| compound | symmetry | theory | result |
|---|---|---|---|
| Fe1 Ge1 Te1 | C2/m, #12 | r2SCAN meta-GGA | density 5.13 g/cm³; energy relative to competing phases 274 meV atom⁻¹; cohesive energy of the solid 3.42 eV per atom; density of states at the Fermi level 0.46 per eV per atom |
| K2MgGeSeS3 | Cm | r2SCAN meta-GGA | density 2.932 g/cm³; mean nearest-neighbour (NN) spacing 2.536 Å; cell length a 6.469 Å; lattice parameter b 11.14 Å; lattice constant c 6.360 Å; lattice parameter β (conventional cell) 120.0 ° |